{"formula": "monoclinic AgFeMo2O8", "sg": "P2/c", "xc": "PBE+U", "unit cell volume [Å³]": 295.0, "number of formula units Z": 2}
{"formula": "MnWO4", "sg": "P-1", "xc": "PBEsol", "remark": "not the ground state; doubtful: it relaxed to a cell whose proportions differ from the given one's by over 8%", "conventional cell volume (12 atoms) [Å³]": 134.2}